crystal & space group & functional & result \\
\hline
Sc$_{3}$Ti$_{3}$Ru$_{2}$Al$_{4}$ & I4/mmm & vdW-DF & conventional cell volume 420.9 Å³; number of formula units Z 2 \\
W$_{2}$MoSi$_{3}$Ge$_{3}$ & C2 & PW91 & conventional cell volume 262.8 Å³; number of formula units Z 2 \\
Cs$_{3}$Bi$_{2}$I$_{6}$Cl$_{3}$ & P$\bar{3}$m1 & optB88-vdW & conventional cell volume 591.4 Å³; number of formula units Z 1 \\
TiPt$_{3}$S$_{6}$Te$_{2}$ & P3m1 & BEEF-vdW & conventional cell volume 264.6 Å³; number of atoms in the cell 12 \\